| crystal | space group | case | functional | remark | ω_max(Γ) [cm^-1] |
|---|---|---|---|---|---|
| NiMoSb₂ | No. 194 | - | DFT-PBEsol | without LO-TO splitting | 241 |
| SrLaRu₂Sn₂ | No. 99 | - | MACE-MPA-0 (machine-learned potential) | without LO-TO splitting | 183 |
| Be3ZnSe4 | P-43m | at 5 GPa | GFN1-xTB (tight binding) | without LO-TO splitting | 592 |
| anti-CdI2-type dititanium oxide | - | - | DFT (LDA) | without LO-TO splitting | 530 |
| Os₂N | No. 194 | - | DFT-PBEsol | without LO-TO splitting | 434 |
| Ag₂InBO₄ | No. 82 | - | DFT-PBEsol | without LO-TO splitting | 838 |
| Ca₂ScSbO₆ | No. 225 | - | SevenNet-0 (machine-learned potential) | without LO-TO splitting | 834 |
| LaAgAs | No. 194 | - | PET-MAD-S 1.6 (machine-learned potential) | without LO-TO splitting | 170 |
| BAl4As4Sb | I-4m2 | +1.5% shear strain between [100] and [001] | DFT-r2SCAN | without LO-TO splitting | 562 |
| Mg6NiPtPd4 | I4/mmm | +1.6% uniaxial strain along [001] | DFT-r2SCAN | without LO-TO splitting | 329 |
| WMoC₂ | No. 25 | - | DFT-PBEsol | without LO-TO splitting | 689 |
| MgScON | No. 123 | - | DFT-r2SCAN | without LO-TO splitting | 558 |